DFT results

r2SCAN gives SrEu2V2O8 (R-3m) an energy above hull of 12 meV/atom, a cohesive energy of 6.06 eV/atom and a density of 5.79 g/cm³.